Computed values

| compound | symmetry | system | method | remark | result |
|---|---|---|---|---|---|
| RuP3O9 | P-1 | - | DFT (r2SCAN) | without LO-TO splitting | ω_max(Γ) 1258 cm⁻¹ |
| K₄(H₂P₂O₇)₂·H₂O | #15 | point defect V_O, atomic position 4e: 0, 0.5, 0.25 | DD-RSH-CAM | further charges may be stable | transition level ε(2+/0) measured from the VBM 5.06 eV; transition level ε(2+/0) measured down from the CBM 5.38 eV |
| Y₄Bi₂SbAs | #10 | - | r2SCAN+rVV10 | - | Fermi-level DOS projected onto As 4p orbitals (per eV per As atom) 0.060 |
| HfFeNi₄ | #216 | - | DFT (r2SCAN) | - | average QTAIM atomic volume of Hf 12.7 Å^3; average QTAIM atomic volume of Fe 12.7 Å^3; average QTAIM atomic volume of Ni 12.2 Å^3 |